Simulation summary

formula & symmetry & functional & remark & result \\
\hline
MoHfN$_2$ & P$\bar{3}$m1 & PBE & - & conventional cell volume 44.05 Å³; number of formula units Z 1 \\
Sr3WO6 & P21/c & r²SCAN & - & conventional cell volume 572.0 Å³; number of formula units Z 4; volume per atom 14.30 Å³ \\
CdZnGe$_2$N$_4$ & Pc & r²SCAN & - & conventional cell volume 196.6 Å³; number of formula units Z 2 \\
SnTiHfSiO$_8$ & I$\bar{4}$m2 & PBEsol & - & conventional cell volume 271.9 Å³; number of atoms in the cell 24 \\
Pd3AgCu2 & P-3m1 & r²SCAN & - & conventional cell volume (6 atoms) 85.42 Å³ \\
Sb2O3 & P21 & r2SCAN+rVV10 & - & conventional cell volume (Z = 2) 172.1 Å³ \\
TiNbO4 & Cmmm & PBEsol & - & conventional cell volume 132.2 Å³; number of formula units Z 2; volume per atom 11.02 Å³ \\
CrC & P6$_3$/mmc & PBEsol & - & conventional cell volume (4 atoms) 32.51 Å³; volume per atom 8.127 Å³ \\
Al$_3$Ir & Pm$\bar{3}$m & PET-MAD-S 1.6 (machine-learned potential) & - & conventional cell volume 56.84 Å³; number of formula units Z 1 \\
Hg$_2$Au$_5$Mg & I4/mmm & vdW-DF3-opt2 & - & conventional cell volume (Z = 2) 295.4 Å³ \\
Ga$_3$Ca$_3$As$_4$ & P2/m & r²SCAN & - & conventional cell volume 953.6 Å³; number of formula units Z 4 \\
Zn$_4$H$_2$SCl$_4$ & Cmc2$_1$ & HSE06 & - & conventional cell volume (44 atoms) 1073 Å³ \\
LiSbO$_2$ & P2$_1$/m & SevenNet-l3i5 (machine-learned potential) & - & conventional cell volume 136.9 Å³; number of atoms in the cell 8 \\
AlCa$_3$Sb$_3$ & Pnma & HSE06 & - & conventional cell volume 831.9 Å³; number of formula units Z 4 \\
ZrSiO$_4$ & I$\bar{4}$m2 & PBE & - & conventional cell volume 141.2 Å³; number of atoms in the cell 12 \\
BeSiP2 & I-42d & r2SCAN+rVV10 & - & conventional cell volume 265.6 Å³; number of formula units Z 4 \\
Pt$_6$CuTa & P4/mmm & r²SCAN & - & conventional cell volume 120.4 Å³; number of atoms in the cell 8 \\
ZrS & P$\bar{6}$2m & PBEsol & - & conventional cell volume 115.2 Å³; number of atoms in the cell 6 \\
BiPb & P4/mmm & PBE & - & conventional cell volume 64.15 Å³; number of formula units Z 1 \\
ScB$_2$N$_3$ & Cmc2$_1$ & PBEsol & - & conventional cell volume 189.2 Å³; number of formula units Z 4; volume per atom 7.882 Å³ \\
hcp Cu & - & PBEsol & - & conventional cell volume (2 atoms) 22.74 Å³ \\
GeS & R3m & r²SCAN & doubtful: it relaxed to a cell whose proportions differ from the given one's by over 8% & conventional cell volume (hexagonal axes, 6 atoms) 127.9 Å³; volume per atom 21.32 Å³ \\
HfSiO$_4$ & P4/mmm & PBEsol & - & conventional cell volume 55.99 Å³; number of formula units Z 1; volume per atom 9.332 Å³ \\
NbVC$_2$ & R$\bar{3}$m & AM05 & - & conventional cell volume (hexagonal axes) 118.4 Å³; number of atoms in the cell 12; volume per atom 9.865 Å³ \\
Al$_3$Tl$_2$Rb$_2$F$_{13}$ & P2/m & r2SCAN+rVV10 & - & conventional cell volume 313.8 Å³; number of atoms in the cell 20 \\
layered perovskite MoSr$_2$O$_4$ & - & PBE & - & conventional cell volume (14 atoms) 199.8 Å³; volume per atom 14.27 Å³ \\
Ca2Pt3Cu & R-3m & PET-OMat-S (machine-learned potential) & - & conventional cell volume (hexagonal axes, 18 atoms) 332.3 Å³; volume per atom 18.46 Å³ \\
ordered Hf$_{0.25}$Ti$_{0.75}$O$_2$ & C222 & PET-OMat-S (machine-learned potential) & - & conventional cell volume 296.1 Å³; number of atoms in the cell 24 \\
Cu8GeS6 & Pmn21 & HSEsol & - & conventional cell volume (Z = 2) 465.6 Å³ \\
Hf$_2$N$_2$Se & P$\bar{3}$m1 & TPSS & - & conventional cell volume (Z = 1) 75.09 Å³ \\
FeHf$_6$Ge$_2$ & P$\bar{6}$2m & r²SCAN & - & conventional cell volume (9 atoms) 171.9 Å³ \\
In$_2$PdY & I4mm & r²SCAN & - & conventional cell volume (Z = 20) 1741 Å³; volume per atom 21.76 Å³ \\